When Ba3 Bi2 O9 Th1 in P-3m1 is calculated with DFT-r2SCAN, the perceptual lightness L* is 39, the CIELAB red-green coordinate a* is -2, the b* is -12 and the C* is 13.
When As4 Mo1 Ta2 W1 in Amm2 is calculated with DFT-r2SCAN, the volume is 17 Å³ per atom.
We ran DFT-r2SCAN on a (100)-oriented silver ditungstate surface in P-1 (O termination above O and O) and found that its specific surface energy is 0.5 J/m^2.
When Ag4 Ca3 Ge4 in Immm is calculated with DFT-r2SCAN, the EFG V_zz (Ag) is -3.68 ×10²¹ V/m² and the Ag quadrupolar asymmetry parameter η_Q is 0.79.